First-principles data

Calculations on Sc$_{3}$AsTe (space group P2$_{1}$/m, no. 11) with r2SCAN+SOC yield an atomic volume of 22.7 Å3/atom.

With r2SCAN, we obtain for Ca$_{6}$Pd$_{3}$Au (space group P2$_{1}$/m, no. 11) an atomic volume of 27.5 Å3/atom.

Calculations on TiRu$_{2}$O$_{6}$ (space group P2$_{1}$/c, no. 14) with r2SCAN yield an atomic volume of 10.5 Å3/atom.

With r2SCAN, we obtain for ScNb3Mn4Be4 (space group P-4m2) an atomic volume of 13.1 Å3/atom.